Simulation summary

r2SCAN+rVV10 gives BiAsPoSe2 (P2_1/c) a volume of the conventional unit cell of 597.0 Å³ and a number of atoms in the cell of 20.
PET-OMat-S (machine-learned potential) gives SrAgBi (I4_1md) a unit cell volume (12 atoms) of 389.0 Å³.
PBEsol gives Cd2Mg2SeTe3 (R3m) a unit-cell volume (hexagonal axes, 24 atoms) of 767.6 Å³.
PBE predicts that PbSb2Te4 (I-4m2) has a conventional cell volume (14 atoms) of 496.4 Å³ and a volume per atom of 35.46 Å³.
r2SCAN gives SnGe (Iba2) a cell volume (16 atoms) of 421.4 Å³.
r2SCAN predicts that PbMg2O4 (Pnma) has a volume of the unit cell of 332.4 Å³ and a number of formula units Z of 4.
r2SCAN predicts that CrMnRuAs (F-43m) has a cell volume (16 atoms) of 230.8 Å³.
r2SCAN gives CaAl2Se2S2 (Ama2) a cell volume V (28 atoms) of 662.2 Å³.
r2SCAN predicts that Cd2Sn2PAs3 (C2) has a unit cell volume (16 atoms) of 441.7 Å³.
PET-OMat-S (machine-learned potential) gives AlGaTe5 (I-4) a volume of the conventional unit cell (14 atoms) of 477.7 Å³.
MACE-MPA-0 (machine-learned potential) predicts that CeIrCoSi2 (C2) has a unit cell volume of 485.9 Å³, a number of atoms in the cell of 30 and a volume per atom of 16.20 Å³.
PBE gives Be2ZnCd3SSe5 (P3m1) a cell volume of 284.6 Å³, a number of atoms in the cell of 12 and a volume per atom of 23.72 Å³.